DFT results

Formula  Symmetry  Theory  Result
CuCdAlTe3  Cm  r2SCAN+rVV10  energy above the convex hull 16 meV atom⁻¹; cohesive energy Ec 3.21 eV per atom; crystallographic density Dx 5.52 g/cc; formation energy per atom including spin-orbit coupling -0.412 eV per atom
Cs2KZrCl6  Fm-3m  r2SCAN+rVV10  energy above the convex hull 42 meV atom⁻¹; cohesive energy Ec 3.91 eV per atom; crystallographic density Dx 3.11 g/cc